Computed values

compound; symmetry; functional; remark; result
XA-type Fe2CoSi; -; DFT-PBEsol; -; total magnetization 4.87 μB per formula unit
Cs6PtTe; Amm2; rev-vdW-DF2; -; net magnetic moment 0.00 μB per formula unit
ZrCuAs2; P4/nmm; DFT-r2SCAN; -; magnetic moment 0.00 μB/formula unit
Mg32Si15B; Im-3m; r2SCANh; -; magnetic moment per formula unit 0.00 μB
NaCuO2; Cmcm; r2SCAN+U; -; net moment 0.00 μB/formula unit
CoPO4; I-4; r2SCAN+U; -; total spin moment 0.00 μB/formula unit
Ni10SiGe; P-1; r2SCAN-L; another spin order may be lower; total spin moment 2.25 μB/formula unit
NbCo2Be; Fm-3m; DFT-r2SCAN; -; magnetic moment per formula unit 0.00 μB
V3Ag; P4/nmm; DFT-r2SCAN; -; magnetic moment per formula unit 0.00 μB
BaMnO(PO4); C2/m; r2SCAN+U; -; total magnetic moment per formula unit 0.00 μB
beta-LiVPO5; -; HSE03; other calculations of this phase find no net moment; net magnetic moment 1.00 μB/formula unit
FeZrTaO6; P42nm; r2SCAN+U; -; magnetic moment per formula unit 0.00 μB